First-principles data

## strontium (Sr) (P6_3/mmc, hexagonal)
r²SCAN results
reflectance at 450 nm: 60 %
reflectance at 550 nm: 64 %
reflectance at 633 nm: 66 %
reflectance at 650 nm: 65 %

## Ni3Si2 (Fdd2, orthorhombic)
r²SCAN results
reflectance at 450 nm: 49 %
reflectance at 550 nm: 50 %
reflectance at 633 nm: 55 %
reflectance at 650 nm: 55 %

## Ca3Ag4 (R-3, rhombohedral)
r²SCAN results
reflectance at 450 nm: 68 %
reflectance at 550 nm: 74 %
reflectance at 633 nm: 75 %
reflectance at 650 nm: 75 %

## CuAu2Sn4 (C2/m)
r²SCAN results
reflectance at 450 nm: 72 %
reflectance at 550 nm: 77 %
reflectance at 633 nm: 79 %
reflectance at 650 nm: 78 %

## Zr3TiSb4 (R3, rhombohedral)
r²SCAN results
reflectance at 450 nm: 44 %
reflectance at 550 nm: 47 %
reflectance at 633 nm: 48 %
reflectance at 650 nm: 49 %

## Ba2Au4Sn3Ge (P-4m2, tetragonal)
r²SCAN results
reflectance at 450 nm: 47 %
reflectance at 550 nm: 53 %
reflectance at 633 nm: 56 %
reflectance at 650 nm: 56 %

## Bi2Ta3S6 (P6_3/mcm, hexagonal)
r²SCAN results
reflectance at 450 nm: 35 %
reflectance at 550 nm: 32 %
reflectance at 633 nm: 36 %
reflectance at 650 nm: 36 %

## BaCa5Zn4 (P4/mmm, tetragonal)
r²SCAN results
reflectance at 450 nm: 55 %
reflectance at 550 nm: 61 %
reflectance at 633 nm: 57 %
reflectance at 650 nm: 60 %